Q: What does r2SCAN give for cubic BiIrSc in F-43m?
A: The mean Bader charge (Sc) is 1.62 e, the mean Bader charge (Ir) is -1.64 e and the mean Bader charge (Bi) is 0.02 e.

Q: What does r2SCAN give for Sr3Ag2Al4 in C2/m?
A: The nearest neighbours (Al–Al) is 2.59 Å, the nearest neighbours (Ag–Al) is 2.62 Å, the nearest neighbours (Sr–Ag) is 3.33 Å and the nearest neighbours (Sr–Al) is 3.38 Å.

Task: estimate the r2SCAN result for rhombohedral GaCuNiBa in R3m.
Answer: energy of formation -0.27 eV per atom

Task: estimate the r2SCAN+U shifted to the HSE06 gap result for monoclinic RuCrSr2O6 in C2/m.
Answer: calculated onset above band gap 0.26 eV, onset of direct absorption at 10 per μm 2.48 eV, direct absorption at 589 nm 0.0059 per μm and efficiency of an ideal solar cell 0.5 μm thick by direct absorption 15.2 %

Task: estimate the r2SCAN result for YbNiSi2 in Cmcm.
Answer: elastic constant (C44) 82.3 GPa, elastic constant (C55) 59.1 GPa and elastic constant (C66) 67.3 GPa

Task: estimate the r2SCAN+rVV10 result for P-3m1 BaMg2Sb2(0001) covered by P-3m1 CaCd2P2(10-11), coincidence cell 2.
Answer: work of separation 0.889 J/m², shortest distance across 2.46 Å and interface dipole -0.0496 eV

Task: estimate the PBEsol result for rhombohedral Zn3CuTi2 in R-3m.
Answer: calculated band gap 0.00 eV

Task: estimate the r2SCAN+rVV10 result for trigonal Tl12K2O7 in P-3.
Answer: energy above hull 0.0 meV/atom, cohesive energy 3.19 eV/atom, density 9.19 g/cm³ and formation energy with spin-orbit coupling -0.747 eV/atom